Crystal & Space group & Case & Theory & Remark & Result & experimental value \\
\hline
Cu3AsSe4 & Pmn2_1 & - & r²SCAN & - & shear modulus 28.0 GPa; Young's modulus 73.8 GPa; Poisson ratio 0.32; density 5.66 g/cm³; hydrostatic bulk modulus 67.9 GPa; universal anisotropy index 0.30 & Cu3AsSe4 (I-42m): shear modulus 25.2 GPa (298 K, ultrasound), Young's modulus 70 GPa (298 K), density 5.61 g/cm³ \\
YAgSb2 & P4/nmm & - & PBEsol+SOC & - & plasma energy 4.3 eV; root mean square Fermi speed 0.76 ×10⁶ m/s; coupling weighted logarithmic mean phonon energy 12 meV; coupling weighted root mean square phonon energy 14 meV; lambda times mean square phonon energy 66 meV²; phonon energy below which half of lambda lies 14 meV & - \\
Mg2Pd2Au & Cmc2_1 & - & r²SCAN & - & plasma frequency 5.00 eV; rms Fermi velocity 8.11 ×10⁵ m/s; resistivity times mean free path 17.1 ×10⁻¹⁶ Ω m²; lowest plasma frequency 4.19 eV; highest plasma frequency 5.70 eV; resistivity times mean free path along best axis 14.2 ×10⁻¹⁶ Ω m² & - \\
C12H12FeO6 & P21/c & - & r2SCAN+SOC & - & orbital moments (spins along [−0.89 0 1], Fe) 0.043 μB; orbital moments (spins along b, Fe) 0.032 μB & - \\
Y2CrC2 & Pnma & (100) surface & r²SCAN & - & surface energy 1.45 J/m² & - \\
MgCoRhGa & F-43m & - & r²SCAN & - & reflectance (450 nm) 52 %; reflectance (550 nm) 62 %; reflectance (633 nm) 64 %; reflectance (650 nm) 64 % & - \\
Ba3LaIrO6 & R-3c & evaluated at temperature T = 600 K & r²SCAN & - & frequency below which heat is carried (50%) 56 cm-1; frequency below which heat is carried (90%) 142 cm-1 & - \\
Ca2AuBi & P4/mmm & - & r2SCAN+rVV10 & - & absorption of a small sphere in water (400 to 700 nm) 31 μm²/μm³; absorption of a small sphere in water (700 to 1350 nm) 2.8 μm²/μm³ & - \\
TaPt9Sn2 & P4/mmm & - & r²SCAN & - & absorption of a small sphere in water (400 to 700 nm) 8.6 μm²/μm³; absorption of a small sphere in water (700 to 1350 nm) 2.7 μm²/μm³ & - \\
amorphous Ge26As22Te33.8Se18.2 & - & - & HSE & a learned potential made the glass & theoretical gap without tail states 1.474 eV & - \\
Sc4As3Se & P-6m2 & - & GGA-PBEsol & - & density 5.00 g/cm³; energy above competing phases 39 meV/atom; states at Fermi level 0.37 per eV per atom & - \\
InSbS4 & P2/m & - & r2SCAN+D3(BJ) & - & mean electron mass 0.54 electron masses & - \\